{"compound": "La2Pd4Sb3P", "space_group": "P-4m2", "method": "DFT-r2SCAN", "energy above hull [meV/atom]": 46, "cohesive energy [eV/atom]": 4.48, "states at Fermi level [per eV per atom]": 0.33, "unenhanced Sommerfeld coefficient [mJ/(mol K²)]": 7.7, "density [g/cm³]": 8.36, "formation energy with spin-orbit coupling [eV/atom]": -0.949}
{"compound": "Hf8Sn", "space_group": "I4/mmm", "method": "DFT-r2SCAN", "energy above hull [meV/atom]": 20, "cohesive energy [eV/atom]": 6.13, "states at Fermi level [per eV per atom]": 1.01, "unenhanced Sommerfeld coefficient [mJ/(mol K²)]": 21.42, "density [g/cm³]": 12.9, "formation energy with spin-orbit coupling [eV/atom]": -0.109}